First-principles data

LAK run on AlPb3 [Pm-3m] finished: conventional cell volume (4 atoms) = 124.6 Å³, volume per atom = 31.14 Å³
SevenNet-l3i5 (machine-learned potential) run on Sr2MgRhO6 [R-3] finished: conventional cell volume (hexagonal axes) = 378.2 Å³, number of formula units Z = 3
rev-vdW-DF2 run on tungstenite (WS2) [P6_3/mmc, No. 194] finished: conventional cell volume = 107.9 Å³, number of atoms in the cell = 6, volume per atom = 17.99 Å³
r2SCAN+D4 run on H4POBr [P1, No. 1] finished: conventional cell volume = 102.2 Å³, number of formula units Z = 1
hybrid DFT (HSE06) run on Ta3Ti2W [Cmmm, No. 65] finished: conventional cell volume = 208.3 Å³, number of formula units Z = 2
DFT (r2SCAN) run on BaAuSn [P6_3/mmc, No. 194] finished: conventional cell volume (Z = 2) = 193.2 Å³, volume per atom = 32.20 Å³
DFT-PBEsol run on B2 RhAl [Pm-3m] finished: conventional cell volume = 26.33 Å³, number of formula units Z = 1
DFT (LDA) run on RuB [Immm] finished: conventional cell volume (Z = 4) = 79.98 Å³
PET-OMat-S (machine-learned potential) run on MgBeGe2P4 [I-4, No. 82] finished: conventional cell volume (16 atoms) = 321.7 Å³
DFT (r2SCAN) run on SmVO4 [I41/amd] finished: conventional cell volume = 337.4 Å³, number of atoms in the cell = 24
DFT (r2SCAN) run on Sc2ZrTlP2S2 [R-3m, No. 166] finished: conventional cell volume (hexagonal axes, Z = 3) = 499.9 Å³
vdW-DF-cx run on Lu4RuAuAg2 [R-3m, No. 166] finished: conventional cell volume (hexagonal axes, Z = 3) = 490.2 Å³, volume per atom = 20.43 Å³
r2SCAN+rVV10 run on TlF3·H2O [Cm, No. 8] finished: conventional cell volume (Z = 2) = 151.3 Å³, volume per atom = 10.81 Å³
DFT-PBEsol run on HfZrTi3N5 [Imm2] finished: conventional cell volume = 206.2 Å³, number of formula units Z = 2, volume per atom = 10.31 Å³
DFT (LDA) run on full-Heusler Co2FeAl finished: conventional cell volume (16 atoms) = 172.0 Å³, volume per atom = 10.75 Å³
DFT (r2SCAN) run on TaZrNbN3 [P3m1] finished: conventional cell volume (6 atoms) = 66.60 Å³
r2SCAN+rVV10 run on NaAsTe2 [Pc, No. 7] finished: conventional cell volume = 241.1 Å³, number of formula units Z = 2
DFT-PBE run on Ge3Si2C3 [Amm2, No. 38] finished: conventional cell volume = 234.9 Å³, number of atoms in the cell = 16, volume per atom = 14.68 Å³
DFT (r2SCAN) run on Mn3Co6Sn2As [Cmcm, No. 63] finished: conventional cell volume (48 atoms) = 618.7 Å³
CHGNet 0.3.0 (machine-learned potential) run on Pt2Pd2GeSi3 [Pm] finished: conventional cell volume = 125.8 Å³, number of formula units Z = 1, volume per atom = 15.73 Å³
DFT (r2SCAN) run on V4Zn5 [I4/mmm, No. 139] finished: conventional cell volume (Z = 2) = 247.1 Å³
MACE-MPA-0 (machine-learned potential) run on MgGeO3 [R32, No. 155] finished: conventional cell volume (hexagonal axes, Z = 6) = 300.6 Å³, volume per atom = 10.02 Å³
SG4 run on CdPbAs2 [I-42d, No. 122] finished: conventional cell volume = 470.7 Å³, number of atoms in the cell = 16
DFT-PBEsol run on Zn6SSe3Te2 [P3m1, No. 156] finished: conventional cell volume = 284.1 Å³, number of atoms in the cell = 12